EV93 predicts that TiGa$_6$ intermetallic (space group P6$_3$/mmc) has an electronic density of states near the Fermi level (within about 0.4 eV) of 0.387 states/eV per atom.